Simulation summary

When rhombohedral Li3Ni2Si2 (lithium nickel silicide) [R-3m, no. 166] is calculated with r²SCAN, the volume is 12 A^3/atom.